With r2SCAN, we obtain for Ni4 Pd1 W1 (No. 216) a unit-cell parameter a of 6.560 Å, a ρ_calc of 12.36 g/cm³ and an avg. NN distance rNN of 2.450 Å.
Calculations on Ca1 In2 Pt4 Y1 (No. 187) with r2SCAN yield a maximum ρλ over the transport axes of 20.2 ×10⁻¹⁶ Ω m².
With r2SCAN, we obtain for the (0001) C18 La11 Mn3 surface (No. 148) (La termination above La9Mn3C18) a perpendicular relaxation of the outermost lanthanum atoms away from the slab's central plane of -0.93 Å.
With r2SCAN, we obtain for Fe1 Si1 Zr1 (No. 129) a main component Vzz of the EFG tensor at Zr of -1.21 ×10²¹ V/m², an EFG asymmetry parameter η at the Zr site of 0.00, a size of the Zr NMR quadrupolar coupling CQ of 5.15 MHz, a highest-frequency Zr NQR line of 1.55 MHz, a main component Vzz of the EFG tensor at Fe of -0.38 ×10²¹ V/m² and an EFG asymmetry parameter η at the Fe site of 0.00.
With r2SCAN with HSE06 band edges, we obtain for YGe on GaN(000-1) (remark: this method failed its lab check) a ΦBn of 0.43 eV and a ΦBp of 2.72 eV.
Calculations on Ca1 In1 Zn2 (No. 51) with r2SCAN yield a maximum ρλ over the transport axes of 17.7 ×10⁻¹⁶ Ω m².
Calculations on Cl2 Fe2 O1 S2 Sr2 (No. 139) (-1% uniaxial strain along [001]) with r2SCAN+SOC yield a DOS near EF (about ±0.2 eV) of 0.341 states/eV per atom, a maximum atom-resolved spin moment of 3.572 μ_B and a max. abs. orbital moment on a single atom of 0.039 μ_B.
Calculations on Cs3Bi7Se12 (Cm) with r2SCAN shifted to the HSE06 gap + spin-orbit coupling yield a calculated excess of the optical onset over the energy gap of 0.21 eV, a photon energy at which the direct absorption coefficient reaches 10 μm⁻¹ of 1.62 eV, a direct absorption coefficient at 589 nm of 38 per μm and a η_max of an ideal 0.5 μm thick solar cell (direct transitions only) of 15.7 %.
Calculations on positive charge carriers (holes) in Ba1 Ca1 Te4 (No. 125) with HSE06 + spin-orbit coupling yield a thermopower at 900 K for a doping level of 1e+18 cm⁻³ of 234 μV/K, a thermopower at 900 K for a doping level of 1e+19 cm⁻³ of 341 μV/K and a thermopower at 900 K for a doping level of 1e+20 cm⁻³ of 166 μV/K.
With OFR2, we obtain for Si substituting for Pd in Pd (Fm-3m) (1 in 27) (remark: doubtful: it includes the strain energy of another functional's geometry) a substitution energy E_sub of -1.86 eV.
Calculations on SrIr2CuGa4 (R-3m) with PET-OMat-S (machine-learned potential) yield a ΔHf of -0.37 eV per atom.
With r2SCAN with HSE06 band edges, we obtain for a F substitutional on O in B2 Ba2 Ca1 O6 (No. 12) (site 4i at 0.28 0 0.18, in the growth that favours it most) a formation energy at the VBM for charge state +1 of -2.35 eV, a formation energy at the VBM for charge state 0 of 2.53 eV and a formation energy at the VBM for charge state -1 of 6.38 eV.
Calculations on a Ho substitutional on Pa in Pa1 Rb1 S3 (No. 221) (in the growth that favours it most) with r2SCAN+rVV10 with HSE06 band edges yield a ΔHf (EF = E_VBM + Eg/2) of 0.19 eV.
With r2SCAN + spin-orbit coupling, we obtain for K1 Nb1 O5 Si1 (No. 15) a valence-band spin splitting of 0.00 meV, a valence-band spin-splitting strength αv of 0.00 eV Å, a spin-splitting energy ΔE (CB) of 0.00 meV and a k-linear conduction-band spin-splitting coefficient of 0.00 eV Å.
With r2SCAN+rVV10 on a learned potential's paths, we obtain for In interstitial migration in Eu1 In2 P2 (No. 194) (path: the easiest) a migration barrier Em of 0.34 eV.
With r2SCAN+U, we obtain for Rb2CrU3O12 (R-3m) a m* of holes parallel to the (001) plane of 3.2 mₑ and a hole mass parallel to the c-axis of 2.3 mₑ.
With r2SCAN, we obtain for Mg12 Sc1 Y3 (No. 123) an Y 4d partial density of states at the Fermi level per eV per Y atom of 2.06 and a Sc 3d partial density of states at the Fermi level per eV per Sc atom of 2.03.
Calculations on Hf2 P4 Sc1 Y1 (No. 10) with r2SCAN yield an absorption cross section per unit volume of a small sphere in water from 400 to 700 nm of 14 μm²/μm³ and an absorption cross section per unit volume of a small sphere in water from 700 to 1350 nm of 14 μm²/μm³.
Calculations on MgSiN2(010) [Pna2_1] on top of La2O3(01-11) [P-3m1] with r2SCAN+rVV10 yield a separation work of 1.80 J/m², a closest atomic contact across the interface of 1.69 Å and an interface dipole Δ of 1.41 eV.
With r2SCAN, we obtain for Ag4 Se2 Te1 (No. 1) (+2% uniaxial strain along [100], other dimensions held) a DOS near EF (about ±0.4 eV) of 0.109 states/eV per atom.
Calculations on MgZn2Ga7 (Cmmm) with r2SCAN yield a maximum ρλ over the transport axes of 18.2 ×10⁻¹⁶ Ω m².
With r2SCAN+rVV10, we obtain for Ba1 Cd1 S4 Si1 (No. 40) a volume of 25.8 Å3/atom.
Calculations on Ga2 S2 Te1 (No. 9) with r2SCAN+rVV10 shifted to the HSE06 gap yield a refractive index n (λ → ∞) of 2.55, a high-frequency dielectric constant ε∞ of 6.50, a n(589 nm) of 2.74, a zero-frequency electronic birefringence Δn(0) of 0.075, a birefringence (λ = 589 nm) of 0.096 and a photon energy at which the direct absorption coefficient reaches 1 μm⁻¹ of 2.78 eV.
Calculations on BaCuPuS3 (Cmcm) with r2SCAN yield a valence band effective density of states Nv at 300 K of 2.1e+19 per cm³, a VB1–VB2 splitting in the spin channel of the VBM of 0.19 eV and a depth of the opposite-spin valence-band top below the VBM of 1.16 eV.